Computed values

Within r2SCAN with hybrid band edges, the GaN/a-Zr0.8Lu0.2O1.9 interface (remark: a learned potential made the glass) is found to have a hole injection barrier of 0.967 eV.